Calculated properties

| Crystal | Space group | System | Method | Remark | Result |
|---|---|---|---|---|---|
| chalcopyrite CuBS₂ | - | CB electrons | PBEsol on HSE06 bands + spin-orbit coupling | - | μ_drift (∥ a, 300 K) 960 cm² V⁻¹ s⁻¹; 300 K charge-carrier drift mobility parallel to the c-axis 540 cm² V⁻¹ s⁻¹ |
| boron nitride | #216 | holes in the valence band | PBEsol on HSE06 bands + spin-orbit coupling | The power factor isn't converged with the carriers' mesh of wavevectors | carrier drift mobility (300 K) 390 cm² V⁻¹ s⁻¹; density-of-states-weighted mobility at room temperature 930 cm² V⁻¹ s⁻¹; diffusion constant at room temperature 10 cm²/s; momentum relaxation time at room temperature 170 fs; relative contribution of the acoustic branches to electrical resistivity (nearest 5%) 75; conductivity effective mass at room temperature 0.78 m0 |
| Zn₂PN₃ | #36 | holes in the valence band | PBEsol on HSE06 bands | Along at least one direction, the mobility isn't converged | carrier drift mobility (300 K) 71 cm² V⁻¹ s⁻¹; density-of-states-weighted mobility at room temperature 140 cm² V⁻¹ s⁻¹; diffusion constant at room temperature 1.8 cm²/s; momentum relaxation time at room temperature 36 fs; conductivity effective mass at room temperature 0.89 m0; total DOS mass md* at room temperature 1.5 m0 |